First-principles data

Crystal; Space group; Method; Result
B2 MgAg; -; DFT (PBE); unit cell volume (Z = 1) 37.28 Å³
Tm4Zr3O12; P-1; r²SCAN+rVV10; "volume of the conventional unit cell (Z = 1) 240.3 Å³; volume per atom 12.65 Å³"
HfFeCo2; Fm-3m; DFT (r2SCAN); "unit-cell volume 219.2 Å³; number of atoms in the cell 16"
CdHfO3 (cadmium hafnate); R32; DFT (r2SCAN); "cell volume V (hexagonal axes, Z = 12) 777.6 Å³; volume per atom 12.96 Å³"
Sc6SbO12; R-3; DFT (r2SCAN); "unit cell volume (hexagonal axes, Z = 3) 649.2 Å³; volume per atom 11.39 Å³"
MnW3B8; Pm; SevenNet-l3i5 (machine-learned potential); "unit cell volume 108.3 Å³; number of atoms in the cell 12"
Hf4IrRhCo2; Amm2; DFT (PBEsol); "unit cell volume (Z = 2) 264.1 Å³; volume per atom 16.51 Å³"
ScCo4In; F-43m; DFT (r2SCAN); unit-cell volume (Z = 4) 332.6 Å³
Na4Al3Si3O12(O2); C2; DFT (PBEsol); conventional cell volume (Z = 2) 690.2 Å³
Co9B2Ge4; I-42m; DFT (PBEsol); unit-cell volume (Z = 2) 316.5 Å³
CuAuSe; Cmme; r²SCAN+rVV10; "volume of the unit cell (Z = 4) 234.2 Å³; volume per atom 19.52 Å³"
TiTa2Ge2; P4/mbm; DFT (PBEsol); conventional cell volume (Z = 2) 160.0 Å³